{"compound": "ZnNb", "space_group": "P4/mmm, no. 123", "method": "PET-MAD, harmonic, at constant volume, on a structure that the potential relaxed and DFT didn't", "harmonic phonon heat capacity at 298 K calculated with a machine-learned potential [J/(mol K)]": 47.2}
{"compound": "Ga5As3Te3", "space_group": "Pmm2, no. 25", "method": "a learned potential, harmonic, at constant volume, without any electrons' part, on a structure that the potential relaxed and DFT didn't", "harmonic phonon heat capacity at 298 K calculated with a machine-learned potential [J/(mol K)]": 258}
{"compound": "NiZnSrO3", "space_group": "Pmc21, no. 26", "method": "PET-OMat, harmonic, at constant volume, on a structure that the potential relaxed and DFT didn't", "harmonic phonon heat capacity at 298 K calculated with a machine-learned potential [J/(mol K)]": 128.4}
{"compound": "CuAuO4Se", "space_group": "P-1, no. 2", "method": "PET-OMat, harmonic, at constant volume, on a structure that the potential relaxed and DFT didn't", "harmonic phonon heat capacity at 298 K calculated with a machine-learned potential [J/(mol K)]": 140.7}
{"compound": "AuGa3O6", "space_group": "P2/m", "method": "PET-MAD, harmonic, at constant volume, on a structure that the potential relaxed and DFT didn't", "harmonic phonon heat capacity at 298 K calculated with a machine-learned potential [J/(mol K)]": 186}
{"compound": "GaFeB", "space_group": "P-6m2, no. 187", "method": "PET-OMat, harmonic, at constant volume, on a structure that the potential relaxed and DFT didn't", "harmonic phonon heat capacity at 298 K calculated with a machine-learned potential [J/(mol K)]": 59.1}
{"compound": "ZrAl2BaO6", "space_group": "P-1, no. 2", "method": "PET-MAD, harmonic, at constant volume, on a structure that the potential relaxed and DFT didn't", "harmonic phonon heat capacity at 298 K calculated with a machine-learned potential [J/(mol K)]": 182}
{"compound": "MgNiAl5", "space_group": "I4/mmm", "method": "PET-MAD, harmonic, at constant volume, on a structure that the potential relaxed and DFT didn't", "harmonic phonon heat capacity at 298 K calculated with a machine-learned potential [J/(mol K)]": 157.5}
{"compound": "TiNiYS5", "space_group": "P3, no. 143", "method": "a learned potential, harmonic, at constant volume, without any electrons' part, on a structure that the potential relaxed and DFT didn't", "harmonic phonon heat capacity at 298 K calculated with a machine-learned potential [J/(mol K)]": 177.6}
{"compound": "Si5As6H2", "space_group": "I-43m", "method": "a learned potential, harmonic, at constant volume, on a structure that the potential relaxed and DFT didn't", "harmonic phonon heat capacity at 298 K calculated with a machine-learned potential [J/(mol K)]": 256}
{"compound": "TlNa2Cl3", "space_group": "P-3m1, no. 164", "method": "a learned potential, harmonic, at constant volume, on a structure that the potential relaxed and DFT didn't", "harmonic phonon heat capacity at 298 K calculated with a machine-learned potential [J/(mol K)]": 144.6}
{"compound": "Rb2BaCu", "space_group": "P-3m1", "method": "a learned potential, harmonic, at constant volume, without any electrons' part, on a structure that the potential relaxed and DFT didn't", "harmonic phonon heat capacity at 298 K calculated with a machine-learned potential [J/(mol K)]": 98.8}
{"compound": "anti-NiAs-type RhB", "method": "a learned potential, harmonic, at constant volume, without any electrons' part, on a structure that the potential relaxed and DFT didn't", "harmonic phonon heat capacity at 298 K calculated with a machine-learned potential [J/(mol K)]": 39.2}
{"compound": "Ta5Si3N", "space_group": "P63/mcm, no. 193", "method": "a learned potential, harmonic, at constant volume, without any electrons' part, on a structure that the potential relaxed and DFT didn't", "harmonic phonon heat capacity at 298 K calculated with a machine-learned potential [J/(mol K)]": 193.5}
{"compound": "ScY3Si3", "space_group": "Pmc21, no. 26", "method": "PET-OMat, harmonic, at constant volume, on a structure that the potential relaxed and DFT didn't", "harmonic phonon heat capacity at 298 K calculated with a machine-learned potential [J/(mol K)]": 161.7}
{"compound": "SrCo2In9", "space_group": "P6/mmm", "system": "element: Sr", "method": "a learned potential, harmonic, at constant volume, without any electrons' part, on a structure that the potential relaxed and DFT didn't", "harmonic phonon heat capacity at 298 K calculated with a machine-learned potential [J/(mol K)]": 289}